{"formula": "BaPdSb", "sg": "P-6m2", "xc": "PBEsol with the coupling to phonons", "electronic specific heat coefficient γ [mJ/(mol K²)]": 6.42}
{"formula": "RhCuZn2", "sg": "I4/mmm", "xc": "PBEsol with the coupling to phonons", "electronic specific heat coefficient γ [mJ/(mol K²)]": 3.03}
{"formula": "Sc₃CuAl₃Ge₂", "sg": "P6̄2m", "xc": "PBEsol with the coupling to phonons", "electronic specific heat coefficient γ [mJ/(mol K²)]": 13.40}
{"formula": "C15 RbBi₂", "xc": "PBEsol with the coupling to phonons", "electronic specific heat coefficient γ [mJ/(mol K²)]": 5.76}
{"formula": "NaCl-type cadmium telluride", "xc": "PBEsol with the coupling to phonons", "electronic specific heat coefficient γ [mJ/(mol K²)]": 6.70}
{"formula": "YZn₂", "sg": "Imma", "xc": "PBEsol with the coupling to phonons", "electronic specific heat coefficient γ [mJ/(mol K²)]": 6.08}
{"formula": "ThCd2", "sg": "P6/mmm", "xc": "PBEsol with the coupling to phonons", "electronic specific heat coefficient γ [mJ/(mol K²)]": 8.01}
{"formula": "ScZrN", "sg": "R3m", "xc": "PBEsol with the coupling to phonons", "electronic specific heat coefficient γ [mJ/(mol K²)]": 3.80}
{"formula": "PdTl₂", "sg": "I4/mcm", "xc": "PBEsol with the coupling to phonons", "electronic specific heat coefficient γ [mJ/(mol K²)]": 4.61}
{"formula": "sudburyite (PdSb)", "sg": "P63/mmc", "xc": "PBEsol with the coupling to phonons", "electronic specific heat coefficient γ [mJ/(mol K²)]": 3.09}
{"formula": "Li₂PdIn", "sg": "F4̄3m", "xc": "PBEsol with the coupling to phonons", "electronic specific heat coefficient γ [mJ/(mol K²)]": 4.75}
{"formula": "Ca2GaAlSi2", "sg": "Imm2", "xc": "PBEsol with the coupling to phonons", "electronic specific heat coefficient γ [mJ/(mol K²)]": 12.74}
{"formula": "TiNb₃Hg", "sg": "I4mm", "xc": "PBEsol with the coupling to phonons", "electronic specific heat coefficient γ [mJ/(mol K²)]": 27.91}
{"formula": "L21 YAg₂In", "xc": "PBEsol with the coupling to phonons", "electronic specific heat coefficient γ [mJ/(mol K²)]": 4.96}
{"formula": "La₂IrIn₈", "sg": "P4/mmm", "xc": "PBEsol with the coupling to phonons", "electronic specific heat coefficient γ [mJ/(mol K²)]": 13.93}
{"formula": "La₂BeN₂", "sg": "I4/mmm", "xc": "PBEsol with the coupling to phonons", "electronic specific heat coefficient γ [mJ/(mol K²)]": 10.53}